Simulation summary

1. HBO2 in No. 9: r²SCAN+rVV10 volume of the conventional unit cell 107.8 Å³, number of formula units Z 4, volume per atom 6.740 Å³